We ran rev-vdW-DF2 on lanthanum tritelluride (space group Cmcm, No. 63) and found that its single-layer E_vac − E_VBM (E_vac − EF for a metal) is 5.25 eV, its vacuum level offset ΔE_vac between the two sides of an isolated layer is 0.00 eV, its computed ΔEg (free-standing 1L − bulk) is 0.00 eV and its total magnetic moment per area of an isolated single layer is 0 μB per nm².

We ran r²SCAN+rVV10 on TaNCl (space group Pmmn, No. 59) and found that its single-layer E_vac − E_VBM (E_vac − EF for a metal) is 4.75 eV, its vacuum level offset ΔE_vac between the two sides of an isolated layer is 0.00 eV, its computed ΔEg (free-standing 1L − bulk) is 0.00 eV, its total magnetic moment per area of an isolated single layer is 0 μB per nm² and its energy cost of exfoliation per unit area (ΔE_exf) is 16.2 meV/Å².